DFT results

According to r²SCAN, Ta2ReOs4GeB2 (P4/mbm) has a unit-cell volume (Z = 2) of 261.2 Å³.
According to MACE-MPA-0 (machine-learned potential), fcc Ni has a unit-cell volume (4 atoms) of 43.66 Å³.
According to MACE-MPA-0 (machine-learned potential), Co3IrNi4 (P4/mmm) has a unit-cell volume (Z = 1) of 92.57 Å³.
At the PBEsol level, AuSbV2O7 (C2) shows a unit-cell volume of 325.2 Å³, a number of atoms in the cell of 22 and a volume per atom of 14.78 Å³.
At the r²SCAN level, Ga12Si36C36PN11 (Cm) shows a unit-cell volume of 2049 Å³ and a number of formula units Z of 2.
At the r2SCAN+U level, MoO (P42/mmc) shows a unit-cell volume of 57.16 Å³, a number of atoms in the cell of 4 and a volume per atom of 14.29 Å³.
According to PBEsol, ZrN (P63/mmc) has a unit-cell volume of 49.03 Å³, a number of atoms in the cell of 4 and a volume per atom of 12.26 Å³.
According to PET-MAD-S 1.6 (machine-learned potential), Pb5Se5S (C2/m) has a unit-cell volume (22 atoms) of 656.9 Å³.
At the PBEsol level, CoPdZn2 (Fm-3m) shows a unit-cell volume (Z = 4) of 200.5 Å³.
According to GFN1-xTB (tight binding), In2PAs (P-4m2) has a unit-cell volume (4 atoms) of 109.0 Å³ and a volume per atom of 27.24 Å³.
At the SevenNet-0 (machine-learned potential) level, FeCoNi (I4mm) (remark: doubtful: it relaxed to a cell whose proportions differ from the given one's by over 8%) shows a unit-cell volume (Z = 2) of 65.36 Å³.
According to PET-MAD-S 1.6 (machine-learned potential), rocksalt NaH has a unit-cell volume of 109.5 Å³ and a number of atoms in the cell of 8.